First-principles data

* zircon-type TbPO₄, point defect v_Tb, in the growth regime where the defect forms most readily: r²SCAN with HSE06 band edges formation energy E_f of the defect with charge +1 for a Fermi level at the top of the valence band 6.27 eV, formation energy E_f of the defect with charge -2 for a Fermi level at the top of the valence band 8.94 eV, formation energy E_f of the defect with charge -3 for a Fermi level at the top of the valence band 11.51 eV
* Zr3SiO8 in I-42m, interstitial O, in the growth that favours it most: r²SCAN with HSE06 band edges formation energy E_f of the defect with charge +2 for a Fermi level at the top of the valence band 1.72 eV, formation energy E_f of the defect with charge +1 for a Fermi level at the top of the valence band 2.17 eV, formation energy E_f of the defect with charge 0 for a Fermi level at the top of the valence band 3.37 eV, formation energy E_f of the defect with charge -1 for a Fermi level at the top of the valence band 6.45 eV, formation energy E_f of the defect with charge -2 for a Fermi level at the top of the valence band 8.18 eV
* Cu2MgSnTe4 in I-42m, Sn on Mg's site, in the growth that favours it most: r²SCAN+rVV10 with HSE06 band edges (remark: further charges may be stable) formation energy E_f of the defect with charge +2 for a Fermi level at the top of the valence band 0.11 eV, formation energy E_f of the defect with charge +1 for a Fermi level at the top of the valence band 0.40 eV, formation energy E_f of the defect with charge 0 for a Fermi level at the top of the valence band 0.95 eV
* PbCl2-type CaF₂, point defect Cl_F, Wyckoff position 4c at (0.48, 0.25, 0.84), growth conditions giving the defect its lowest formation energy: r²SCAN with HSE06 band edges (remark: further charges may be stable) formation energy E_f of the defect with charge -2 for a Fermi level at the top of the valence band 22.14 eV
* BaAu2P4 in Fddd, Au vacancy, in the growth that favours it most: r²SCAN with HSE06 band edges formation energy E_f of the defect with charge 0 for a Fermi level at the top of the valence band 1.03 eV, formation energy E_f of the defect with charge -1 for a Fermi level at the top of the valence band 1.11 eV
* Ba3 Sn2 in P4₃2₁2, point defect v_Sn, in the growth regime where the defect forms most readily: r²SCAN with HSE06 band edges formation energy E_f of the defect with charge +2 for a Fermi level at the top of the valence band 0.62 eV, formation energy E_f of the defect with charge +1 for a Fermi level at the top of the valence band 1.30 eV, formation energy E_f of the defect with charge 0 for a Fermi level at the top of the valence band 2.04 eV
* Ge3 Mg2 O8 in C2/m, point defect v_Mg, in the growth regime where the defect forms most readily: r²SCAN with HSE06 band edges formation energy E_f of the defect with charge -1 for a Fermi level at the top of the valence band 5.85 eV, formation energy E_f of the defect with charge -2 for a Fermi level at the top of the valence band 8.28 eV
* B5 Lu3 O12 in Pmna, point defect C_O, Wyckoff position 4g (0.25, 0.66, 0.25), chemical potential limit giving the lowest defect formation energy: r²SCAN with HSE06 band edges (remark: further charges may be stable) formation energy E_f of the defect with charge -2 for a Fermi level at the top of the valence band 12.31 eV
* BiIrSe in P213, N on Se's site, in the growth that favours it most: r²SCAN with HSE06 band edges formation energy E_f of the defect with charge +3 for a Fermi level at the top of the valence band 3.19 eV, formation energy E_f of the defect with charge +2 for a Fermi level at the top of the valence band 3.75 eV, formation energy E_f of the defect with charge +1 for a Fermi level at the top of the valence band 3.62 eV, formation energy E_f of the defect with charge 0 for a Fermi level at the top of the valence band 4.17 eV, formation energy E_f of the defect with charge -1 for a Fermi level at the top of the valence band 4.83 eV
* γ-InSe, point defect P_Se, Wyckoff position 3a at (0, 0, 0.28), chemical potentials most favourable to the defect: r²SCAN+rVV10 with HSE06 band edges formation energy E_f of the defect with charge 0 for a Fermi level at the top of the valence band 1.47 eV, formation energy E_f of the defect with charge -1 for a Fermi level at the top of the valence band 1.52 eV
* P1 Sb1 Sr2 Zn1 in P2₁/m, point defect Hᵢ, in the growth regime where the defect forms most readily: r²SCAN+rVV10 with HSE06 band edges formation energy E_f of the defect with charge +1 for a Fermi level at the top of the valence band 0.80 eV, formation energy E_f of the defect with charge -1 for a Fermi level at the top of the valence band 1.17 eV
* ZnInGaO4 in R3m, Zr on In's site, in the growth that favours it most: r²SCAN with HSE06 band edges (remark: further charges may be stable) formation energy E_f of the defect with charge +1 for a Fermi level at the top of the valence band -2.32 eV, formation energy E_f of the defect with charge 0 for a Fermi level at the top of the valence band 0.66 eV
* ordered PbZr₀.₂Ti₀.₈O₃ in Cmm2, point defect Al_Ti, Wyck. 4e, frac. coords 0 0.1 0.45, defect's lowest-energy growth limit: r²SCAN with HSE06 band edges formation energy E_f of the defect with charge 0 for a Fermi level at the top of the valence band 1.45 eV, formation energy E_f of the defect with charge -1 for a Fermi level at the top of the valence band 1.64 eV
* podlesnoite (BaCa₂(CO₃)₂F₂), point defect La_Ca, in the growth regime where the defect forms most readily: r²SCAN with HSE06 band edges formation energy E_f of the defect with charge +1 for a Fermi level at the top of the valence band -2.85 eV, formation energy E_f of the defect with charge 0 for a Fermi level at the top of the valence band 2.50 eV, formation energy E_f of the defect with charge -1 for a Fermi level at the top of the valence band 6.47 eV
* orthorhombic LiInSe₂, point defect v_Se, Wyckoff position 4a at (0.08, 0.63, 0.38), chemical potentials most favourable to the defect: r²SCAN+rVV10 with HSE06 band edges formation energy E_f of the defect with charge +2 for a Fermi level at the top of the valence band -0.70 eV, formation energy E_f of the defect with charge +1 for a Fermi level at the top of the valence band 0.51 eV, formation energy E_f of the defect with charge 0 for a Fermi level at the top of the valence band 1.12 eV, formation energy E_f of the defect with charge -1 for a Fermi level at the top of the valence band 3.58 eV, formation energy E_f of the defect with charge -2 for a Fermi level at the top of the valence band 6.23 eV
* Cs2 Te2 in Pbam, point defect Sb_Te, in the growth regime where the defect forms most readily: r²SCAN+rVV10 with HSE06 band edges formation energy E_f of the defect with charge +1 for a Fermi level at the top of the valence band 0.84 eV, formation energy E_f of the defect with charge 0 for a Fermi level at the top of the valence band 0.89 eV, formation energy E_f of the defect with charge -1 for a Fermi level at the top of the valence band 1.79 eV
* H6 Li1 N3 Na2 in P4₂/m, point defect Liᵢ, at the chemical potentials of the host's decomposition phases: r²SCAN with HSE06 band edges formation energy E_f of the defect with charge +1 for a Fermi level at the top of the valence band -2.45 eV, formation energy E_f of the defect with charge 0 for a Fermi level at the top of the valence band 1.51 eV
* Bi6SeO12 in R-3, interstitial O, in equilibrium with the phases into which the crystal would decompose: r²SCAN with HSE06 band edges formation energy E_f of the defect with charge +1 for a Fermi level at the top of the valence band 0.73 eV, formation energy E_f of the defect with charge 0 for a Fermi level at the top of the valence band 1.39 eV, formation energy E_f of the defect with charge -1 for a Fermi level at the top of the valence band 2.52 eV, formation energy E_f of the defect with charge -2 for a Fermi level at the top of the valence band 4.50 eV
* Ge1 S7 Sb4 in P2₁/m, point defect Sbᵢ, in the growth regime where the defect forms most readily: r²SCAN+rVV10 with HSE06 band edges (remark: further charges may be stable) formation energy E_f of the defect with charge +2 for a Fermi level at the top of the valence band 0.00 eV, formation energy E_f of the defect with charge +1 for a Fermi level at the top of the valence band 0.91 eV, formation energy E_f of the defect with charge 0 for a Fermi level at the top of the valence band 2.02 eV, formation energy E_f of the defect with charge -1 for a Fermi level at the top of the valence band 3.06 eV, formation energy E_f of the defect with charge -2 for a Fermi level at the top of the valence band 4.55 eV
* Cu2 O7 Sr4 in P2₁/c, point defect Cuᵢ, at the chemical potentials of the host's decomposition phases: r²SCAN with HSE06 band edges (remark: further charges may be stable) formation energy E_f of the defect with charge +1 for a Fermi level at the top of the valence band 0.95 eV
* K3 Na2 P3 Sn1 in Cmce, point defect v_Sn, in the growth regime where the defect forms most readily: r²SCAN+rVV10 with HSE06 band edges (remark: further charges may be stable) formation energy E_f of the defect with charge +4 for a Fermi level at the top of the valence band 0.75 eV, formation energy E_f of the defect with charge +3 for a Fermi level at the top of the valence band 0.15 eV, formation energy E_f of the defect with charge +2 for a Fermi level at the top of the valence band -0.11 eV, formation energy E_f of the defect with charge +1 for a Fermi level at the top of the valence band 0.41 eV, formation energy E_f of the defect with charge 0 for a Fermi level at the top of the valence band 1.27 eV, formation energy E_f of the defect with charge -1 for a Fermi level at the top of the valence band 4.00 eV
* Ga5As3Se3 in Pmm2, Se on Ga's site, site 2h at 0.5 0.17 0.5, in the growth that favours it most: r²SCAN+rVV10 with HSE06 band edges formation energy E_f of the defect with charge +1 for a Fermi level at the top of the valence band 2.36 eV, formation energy E_f of the defect with charge 0 for a Fermi level at the top of the valence band 2.82 eV, formation energy E_f of the defect with charge -1 for a Fermi level at the top of the valence band 3.38 eV, formation energy E_f of the defect with charge -2 for a Fermi level at the top of the valence band 5.02 eV, formation energy E_f of the defect with charge -3 for a Fermi level at the top of the valence band 6.59 eV
* N1 O3 P1 Sr2 in Pnma, point defect C_O, 8d (0.23, 0.53, 0.33), at the defect's most favourable chemical potentials: r²SCAN with HSE06 band edges formation energy E_f of the defect with charge +2 for a Fermi level at the top of the valence band 1.02 eV, formation energy E_f of the defect with charge +1 for a Fermi level at the top of the valence band 1.98 eV, formation energy E_f of the defect with charge 0 for a Fermi level at the top of the valence band 3.94 eV, formation energy E_f of the defect with charge -1 for a Fermi level at the top of the valence band 6.00 eV, formation energy E_f of the defect with charge -2 for a Fermi level at the top of the valence band 9.14 eV
* Al2 Ca3 P4 in C2/c, point defect Si_Al, in the growth regime where the defect forms most readily: r²SCAN with HSE06 band edges (remark: further charges may be stable) formation energy E_f of the defect with charge +1 for a Fermi level at the top of the valence band -0.40 eV, formation energy E_f of the defect with charge -1 for a Fermi level at the top of the valence band 3.25 eV
* Ag2InAlSe4 in I-4, no. 82, erbium at the silver position, Wyckoff 2a (0, 0, 0), at the chemical potential limit that most favors the defect: r²SCAN+rVV10 with HSE06 band edges (remark: further charges may be stable) formation energy E_f of the defect with charge +2 for a Fermi level at the top of the valence band 0.06 eV, formation energy E_f of the defect with charge 0 for a Fermi level at the top of the valence band 2.80 eV
* Ca2Ti3O8 in C2/m, O vacancy, site 4i at 0.4 0 0.55, in the growth that favours it most: r²SCAN with HSE06 band edges (remark: further charges may be stable) formation energy E_f of the defect with charge +2 for a Fermi level at the top of the valence band -5.84 eV
* Al2 O7 Si2 in C2/c, point defect Mg_Al, in the growth regime where the defect forms most readily: r²SCAN with HSE06 band edges (remark: further charges may be stable) formation energy E_f of the defect with charge 0 for a Fermi level at the top of the valence band 1.33 eV, formation energy E_f of the defect with charge -1 for a Fermi level at the top of the valence band 3.63 eV
* chalcopyrite AgInS₂ in I-42d, point defect Sr_Ag, in the growth regime where the defect forms most readily: r²SCAN with HSE06 band edges formation energy E_f of the defect with charge +1 for a Fermi level at the top of the valence band 0.03 eV, formation energy E_f of the defect with charge 0 for a Fermi level at the top of the valence band 1.47 eV
* normal spinel Mg₂TiO₄, point defect Al_Ti, in the growth regime where the defect forms most readily: r²SCAN with HSE06 band edges (remark: further charges may be stable) formation energy E_f of the defect with charge -1 for a Fermi level at the top of the valence band 3.46 eV
* As1 F1 S1 in P2₁/m, point defect As_S, in the growth regime where the defect forms most readily: r²SCAN+rVV10 with HSE06 band edges formation energy E_f of the defect with charge +1 for a Fermi level at the top of the valence band 0.93 eV, formation energy E_f of the defect with charge 0 for a Fermi level at the top of the valence band 1.14 eV, formation energy E_f of the defect with charge -1 for a Fermi level at the top of the valence band 3.27 eV
* Li4SrP2 in R-3m, O on P's site, in the growth that favours it most: r²SCAN with HSE06 band edges formation energy E_f of the defect with charge +1 for a Fermi level at the top of the valence band 0.35 eV, formation energy E_f of the defect with charge 0 for a Fermi level at the top of the valence band 1.98 eV, formation energy E_f of the defect with charge -1 for a Fermi level at the top of the valence band 3.68 eV
* β-BaZrF₆, point defect Er_Ba, in the growth regime where the defect forms most readily: r²SCAN with HSE06 band edges (remark: further charges may be stable) formation energy E_f of the defect with charge +1 for a Fermi level at the top of the valence band -5.31 eV, formation energy E_f of the defect with charge 0 for a Fermi level at the top of the valence band 1.28 eV